Simulation summary

compound & space group & functional & result \\
\hline
Mn-Fe-Zn compound MnFeZn$_4$ & P4/mmm & r²SCAN & shear modulus 38.4 GPa; Young's modulus 102 GPa; Poisson ratio 0.33; density 7.60 g/cm³; hydrostatic bulk modulus 97.5 GPa; universal anisotropy index 3.7 \\
ZrNiCuIn & F-43m & r²SCAN & permittivity at 633 nm (ε1) 2.2; permittivity at 633 nm (ε2) 13 \\
Hf-Pt-Pd compound Hf$_2$PtPd & Cmmm & MACE-MPA-0 (machine-learned potential) & lowest optical phonon at the zone centre (negative if imaginary) -60.24 cm⁻¹ \\
monoclinic RbKCuBr4 & P21/m & HSE06 & computed band gap 1.83 eV \\
chalcopyrite-type LiPN$_2$ & - & HSE06 & magnetic moment 0.00 μB per atom \\
CrVSiO$_5$ & C2/c & HSE06 & computed band gap 3.23 eV \\
Y$_2$CSe & P6$_3$/mmc & GGA-PBEsol & lowest optical phonon at the zone centre (negative if imaginary) 68.25 cm⁻¹ \\
CuInHfSe$_2$S & Cmcm & r²SCAN & nearest neighbours (Cu–S) 2.32 Å; nearest neighbours (Cu–Se) 2.41 Å; nearest neighbours (Hf–S) 2.59 Å; nearest neighbours (In–S) 3.14 Å \\